{"compound": "witherite (BaCO3)", "space_group": "Pnma", "observed": "formation enthalpy -1218 kJ/mol (298 K)", "method": "r2SCAN+D4", "ΔEf [eV per atom]": -2.48}
{"compound": "La2PS", "space_group": "R-3m", "method": "DFT-r2SCAN", "volume per atom [Å^3/atom]": 26.7}
{"compound": "P-4m2 InGaSb2(112) [zincblende (110)] on P42/nmc HfO2(100)", "method": "r2SCAN+rVV10", "work per unit area to separate the interface into two free surfaces [J/m^2]": 0.84, "d_min (film–substrate) [angstrom]": 1.82, "interface dipole [eV]": 1.31}
{"compound": "Ca2CrN3", "space_group": "P-1", "method": "DFT-r2SCAN", "band gap pressure coefficient [meV/GPa]": -15.4, "computed volumetric deformation potential of the energy gap [eV]": 1.62, "computed volume deformation potential of the minimum direct band gap [eV]": 1.63, "incompressibility K [GPa]": 105}
{"compound": "P63mc CdSe(11-20) with a Fm-3m ZrN(100) overlayer", "method": "r2SCAN+rVV10", "remark": "this method failed a lab check: work of separation", "work per unit area to separate the interface into two free surfaces [J/m^2]": 0.90}
{"compound": "MgScRhO4", "space_group": "Imma", "method": "DFT-r2SCAN", "Fröhlich coupling constant α for electrons": 1.53, "stabilisation energy of the electron polaron [meV]": 104, "electron effective mass including polaronic renormalisation [m_e]": 0.91, "hole Fröhlich parameter αh": 2.51, "polaronic binding energy of a hole [meV]": 175, "m_pol (holes) [m_e]": 3.0}
{"compound": "ordered Zr0.75Ti0.25As0.5P0.5", "space_group": "P3m1", "method": "DFT-r2SCAN", "volume per atom [Å^3/atom]": 18.7}
{"compound": "MoFeIr2", "space_group": "I4/mmm", "method": "r2SCAN + SOC", "orbital moment per Mo atom (M ∥ a) [μ_B]": 0.001}